Simulation summary

| Crystal | Symmetry | Case | Method | Remark | (-/2-) CTL above the VBM [eV] | (-/2-) CTL below the CBM [eV] |
|---|---|---|---|---|---|---|
| Ca4NiO6 | R-3c | Ca_Ni | r2SCAN with HSE06 band edges | further charges may be stable | 1.25 | 1.79 |